NiCu4P2 (space group Cmcm); r2SCAN+rVV10; unit cell volume 1772 Å³; number of atoms in the cell 140; volume per atom 12.66 Å³
K3MoH9 (space group P6_3/mmc); r2SCAN+rVV10; unit cell volume 355.4 Å³; number of formula units Z 2
Pb4HfNbTi2O12 (space group Amm2); r²SCAN; unit cell volume (40 atoms) 533.6 Å³
Hf2SiAs3 (space group P-4m2); GGA-PBEsol; unit cell volume 105.8 Å³; number of atoms in the cell 6
elemental silicon-III; MS-B86bl; unit cell volume (16 atoms) 292.9 Å³
CsBi5S8 (space group C2/m); r2SCAN+rVV10; unit cell volume (28 atoms) 801.9 Å³
V4Pt5Au (space group P4/mmm); r²SCAN; unit cell volume 145.0 Å³; number of atoms in the cell 10
thorium disulphide (space group P6_3mc); r2SCAN+D4; unit cell volume (6 atoms) 174.4 Å³